PET-MAD-S 1.6 (machine-learned potential) run on ZrHfS4 (P-4m2) finished: volume of the conventional unit cell = 125.3 Å³, number of formula units Z = 1
r²SCAN+rVV10 run on W2SeS2Te (Cm) finished: unit cell volume = 497.2 Å³, number of atoms in the cell = 24, volume per atom = 20.72 Å³
r²SCAN+rVV10 run on Ba6IrAu (C2/m) finished: unit cell volume = 797.4 Å³, number of formula units Z = 2, volume per atom = 49.84 Å³
CHGNet 0.3.0 (machine-learned potential) run on La2CN2O2 (P-3m1) finished: volume of the conventional unit cell = 117.5 Å³, number of formula units Z = 1
DFT-r2SCAN run on Na4Al2Si4O13 (I-42m) finished: volume of the unit cell (Z = 2) = 650.4 Å³, volume per atom = 14.14 Å³
DFT-r2SCAN run on La2HfCo9 (R-3m) finished: unit cell volume (hexagonal axes) = 531.7 Å³, number of atoms in the cell = 36
DFT-r2SCAN run on NaPuO4 (P21/c) finished: unit cell volume = 173.5 Å³, number of formula units Z = 2
PBE+U run on Rb2CoAs2O7 (P-421m) finished: volume of the conventional unit cell (Z = 2) = 439.2 Å³, volume per atom = 18.30 Å³
DFT-PBEsol run on LuAgOS (I-4m2) finished: unit cell volume (Z = 4) = 269.3 Å³, volume per atom = 16.83 Å³
DFT-HSE06 run on Ge5Si3 (R3m) finished: cell volume V (hexagonal axes, 24 atoms) = 522.2 Å³, volume per atom = 21.76 Å³
HSE06+D3 run on AlBiSe (P21/m) finished: cell volume V (6 atoms) = 182.4 Å³, volume per atom = 30.39 Å³
DFT-HSE06 run on Cu2SiS2Te (Imm2) finished: unit cell volume (Z = 2) = 246.7 Å³